Simulation summary

Within r²SCAN, cubic rubidium cadmium trifluoride is found to have an electron effective mass of 0.45 m_e.
Zr<sub>2</sub>NiAsP (space group P6<sub>3</sub>/mmc, hexagonal) was studied in r²SCAN, where its resistivity rise at 300 K equals 0.37 % per K, its resistivity at 77 K equals 6.3 μΩ cm, its resistivity of 8nm wire along best of three axes at 300 K equals 81 μΩ cm, its current weighted mean free path at 300 K equals 11 nm, its Drude lifetime at 300 K equals 21 fs and its electronic thermal conductivity by Wiedemann Franz at 300 K equals 17 W/(m K).
Within LAK, ZnCd<sub>2</sub>Te<sub>3</sub> (space group Cmc2<sub>1</sub>, orthorhombic) (remark: doubtful: it includes the strain energy of another functional's geometry) is found to have a formation energy of -0.60 eV/atom.
CuAl<sub>2</sub>(110)/RbH(100) was studied in r2SCAN+rVV10 with HSE06 band edges (remark: this method failed a lab check: a barrier's change between two metals on one substrate), where its electron barrier equals 0.70 eV and its hole barrier equals 3.20 eV.
Within r²SCAN, LiPt<sub>7</sub> (space group Fm-3m, cubic) is found to have a states at Fermi level with spin-orbit coupling of 1.12 per eV per atom and a cohesive energy with spin-orbit coupling of 4.96 eV/atom.
The (010) face of CaAu<sub>2</sub>Zn<sub>5</sub> (space group Immm, orthorhombic) (11.1 Å film) was studied in r2SCAN+SOC (remark: doubtful: it includes the strain energy of another functional's geometry), where its surface energy equals 1.00 J/m2.
CaRhPd (space group Imma) was studied in r²SCAN, where its reflectance (450 nm) equals 58 %, its reflectance (550 nm) equals 60 %, its reflectance (633 nm) equals 67 % and its reflectance (650 nm) equals 68 %.
Within r2SCAN shifted to the HSE06 gap, Li<sub>2</sub>BaGeS<sub>4</sub> (space group I-42m, tetragonal) is found to have a refractive index at long wavelengths of 2.13, an electronic permittivity of 4.55, a refractive index at 589 nm of 2.21, a birefringence at long wavelengths of 0.007, a birefringence at 589 nm of 0.010 and a Abbe number of 21.
ZnVF<sub>6</sub> (space group P-1, triclinic) was studied in r2SCAN+U, where its field gradient Vzz (Zn) equals -1.91 ×10²¹ V/m², its field gradient's asymmetry (Zn) equals 0.22, its quadrupole coupling size (Zn) equals 5.62 MHz, its highest NQR line (Zn) equals 1.67 MHz, its field gradient Vzz (V) equals 11.0 ×10²¹ V/m² and its field gradient's asymmetry (V) equals 0.14.
CuGa<sub>3</sub>P<sub>2</sub>Se<sub>2</sub> (space group P-4m2, tetragonal) was studied in GGA-PBEsol, where its electron effective mass equals 0.07 m_e.
Within r2SCAN+rVV10, Sc<sub>5</sub>S<sub>6</sub> (space group C2/m, monoclinic) is found to have a density of 3.34 g/cm³, an energy above competing phases of -31 meV/atom, a cohesive energy of 5.84 eV/atom and a states at Fermi level of 0.42 per eV per atom.
Within harmonic phonons (r2SCAN, with PBEsol+U's Born charges), LiMnIrH<sub>6</sub> (space group F-43m, cubic) is found to have a lowest optical phonon at Γ (negative if imaginary) by r2SCAN of -225 cm⁻¹, a highest phonon at Γ without the LO shift by r2SCAN of 2179 cm⁻¹, a lowest phonon among the waves that double the cell (negative if imaginary) by r2SCAN of -185 cm⁻¹, a most imaginary phonon (negative, or 0 if there is none) by r2SCAN of -225 cm⁻¹ and a top of the phonon spectrum by r2SCAN of 2179 cm⁻¹.